DFT results

- CuMg₂TeO₆ [P1, triclinic]: r2SCAN+U energy above hull 39 meV/atom, density 5.22 g/cm³, formation energy with spin-orbit coupling -1.895 eV/atom
- Cs₃NpF₆ [C2/m, monoclinic]: r²SCAN energy above hull 13 meV/atom, cohesive energy 4.56 eV/atom, density 4.91 g/cm³, formation energy with spin-orbit coupling -3.362 eV/atom